We ran r2SCAN+rVV10 on PbAlBrCl4 (space group C2/m, No. 12) and found that its distance between the nearest aluminum and chlorine atoms is 2.15 angstrom and its distance between the nearest lead and bromine atoms is 2.82 angstrom.
When C6H18Cl4P2Si (space group P2_1/c, No. 14) is calculated with r2SCAN+rVV10, the distance between the nearest carbon and hydrogen atoms is 1.09 angstrom, the distance between the nearest carbon and phosphorus atoms is 1.80 angstrom and the distance between the nearest silicon and chlorine atoms is 2.23 angstrom.
When SrRh2Si9 (space group C2/c) is calculated with r2SCAN, the mean atomic volume is 17.1 Å³/atom.
When Pa2MoO6 (space group I4/mmm) is calculated with r2SCAN shifted to the HSE06 gap, the calculated absorption onset relative to the band gap is 0.14 eV, the photon energy hν at the 10 per micron onset of direct absorption is 1.03 eV, the α_direct at λ = 589 nm is 48 per μm and the theoretical maximum power conversion efficiency of a 0.5 μm thick solar cell from direct absorption is 17.6 %.
When Na2CeCl6 (space group R-3) is calculated with r2SCAN+rVV10, the EFG tensor eigenvalue V_zz for Cl is 3.08 ×10²¹ V/m², the η of the EFG at Cl is 0.16, the Cl quadrupolar coupling magnitude is 6.09 MHz and the frequency of the uppermost Cl NQR line is 3.06 MHz.
When Sr2HfZrAs4 (space group P2/m, No. 10) is calculated with r2SCAN, the Fermi-level density of states is 0.10 per eV per atom.
When CaCu5-type YFe5 is calculated with r2SCAN (remark: without LO-TO splitting), the ω_max(Γ) is 309 cm^-1.
When Zr3NbC4 (space group R-3m, No. 166) is calculated with r2SCAN, the upper limit of the phonon spectrum is 685 cm^-1, the average phonon frequency is 373 cm^-1, the T_D derived from the average phonon frequency is 715 K, the widest gap in the phonon density of states is 119 cm^-1, the ZPE is 69.3 meV/atom and the c_v at 298 K is 0.362 kJ/(kg K).
When Cu2MoSe4 (space group Aem2, No. 39) is calculated with LDA (remark: doubtful: it includes the strain energy of another functional's geometry), the configurational energy (I-42m ordering taken as zero) is 193.7 meV/atom.
When Na2HgGaF8 (space group Cmmm) is calculated with r2SCAN shifted to the HSE06 gap, the calculated absorption onset relative to the band gap is 0.00 eV, the photon energy hν at the 10 per micron onset of direct absorption is 1.90 eV and the theoretical maximum power conversion efficiency of a 0.5 μm thick solar cell from direct absorption is 21.9 %.
We ran r2SCAN on Y2CoRhAl4 (space group Amm2, No. 38) (remark: metallic, and in good metals electrons carry most of the heat) and found that its Pugh's ductility index (B/G) is 1.97, its longitudinal sound velocity is 5.61 km s⁻¹, its transverse speed of sound is 3.09 km s⁻¹, its mean sound velocity v_m is 3.44 km s⁻¹, its Debye temperature T_D is 389 K and its minimum phonon thermal conductivity is 0.95 W m⁻¹ K⁻¹.
When ZnAl2S4 (space group I-4, No. 82) (at a temperature of 300 K) is calculated with r2SCAN, the lattice contribution to the thermal conductivity parallel to a is 14 W m⁻¹ K⁻¹, the κ_ph ∥ b is 14 W m⁻¹ K⁻¹ and the c-axis lattice thermal conductivity is 15 W m⁻¹ K⁻¹.